NiFe2(PO4)2 in P21/c / r2SCAN+U / Ni-projected mean phonon frequency 217 1/cm / Fe-projected mean phonon frequency 199 1/cm / P-projected mean phonon frequency 636 1/cm / O-projected mean phonon frequency 515 1/cm
ordered ZnTe0.5Se0.5 in Cm / r2SCAN+rVV10 / Zn-projected mean phonon frequency 144 1/cm / Te-projected mean phonon frequency 121 1/cm / Se-projected mean phonon frequency 156 1/cm